First-principles data

Fm-3m SnF3(100) on Fm-3m SrS(100) | r2SCAN+rVV10 | work of separation: 0.504 J/m2 | minimum interfacial distance: 2.42 Å | interface dipole potential: 1.19 eV
Fm-3m Al(100) on Pa-3 RuTe2(100) | r2SCAN+rVV10 (remark: this method failed a lab check: work of separation) | work of separation: 1.26 J/m2
Pnma SrRuO3(010) on P42/n Zr3Ge(100) | r2SCAN+rVV10 | work of separation: 5.85 J/m2 | minimum interfacial distance: 2.00 Å | ΔΦ (SrRuO3 relative to Zr3Ge): 1.32 eV
Fm-3m PaAs (100) on a Cmcm SnSe (010) substrate | r2SCAN+rVV10 (remark: this method failed a lab check: work of separation) | work of separation: 1.06 J/m2
Im-3m Nb (100) on an I4/mmm Hf3Te2 (001) substrate | r2SCAN+rVV10 | work of separation: 1.53 J/m2 | minimum interfacial distance: 2.74 Å | ΔΦ (Nb relative to Hf3Te2): -0.39 eV
Fm-3m LaSe (100) on a Pm-3m KMgH3 (110) substrate | r2SCAN+rVV10 (remark: this method failed a lab check: work of separation) | work of separation: 0.71 J/m2
F-43m BN (100) on a Pnma CaZrO3 (010) substrate | r2SCAN+rVV10 | work of separation: 2.96 J/m2 | minimum interfacial distance: 1.38 Å | interface dipole potential: 1.43 eV
Fm-3m LiCl (100) on a F-43m CdTe (110) substrate | r2SCAN+rVV10 | work of separation: 0.16 J/m2 | minimum interfacial distance: 2.76 Å | interface dipole potential: -0.32 eV
F-43m BeSe (110) on an Ama2 Sr2SnS4 (100) substrate | r2SCAN+rVV10 | work of separation: 0.48 J/m2 | minimum interfacial distance: 2.08 Å | interface dipole potential: 1.58 eV
P6/mmm TaB2 (0001) on a Fddd RuGa2 (001) substrate | r2SCAN+rVV10 (remark: this method failed a lab check: work of separation) | work of separation: 4.64 J/m2
Pm-3m YAg (100) on an I4_1/a ZrGeO4 (001) substrate | r2SCAN+rVV10 (remark: this method failed a lab check: work of separation) | work of separation: 2.56 J/m2
C2/m Ni3Sn4(001) on Fd-3m PrPt2(100) | r2SCAN+rVV10 | work of separation: 2.70 J/m2 | minimum interfacial distance: 2.61 Å | ΔΦ (Ni3Sn4 relative to PrPt2): 0.24 eV
I4_1/amd YSi2 (001) on a P6_3/mmc WSe2 (0001) substrate | r2SCAN+rVV10 (remark: this method failed a lab check: work of separation) | work of separation: 0.34 J/m2
Ti(0001) on IrO2(110) (rutile structure) | r2SCAN+rVV10 (remark: this method failed its lab check) | work of separation: 6.00 J/m2 | work of adhesion (capped at twice the metal surface energy): 4.81 J/m2 | wetting angle: 0 °
P6/mmm AlB2(10-11) on I4/mcm TlInTe2(100) | r2SCAN+rVV10 (remark: this method failed a lab check: work of separation) | work of separation: 0.502 J/m2
F-43m CuI (100) on an I-42d CdSnAs2 (100) substrate, coincidence cell 2 | r2SCAN+rVV10 | work of separation: 0.89 J/m2 | minimum distance across the interface: 2.31 Å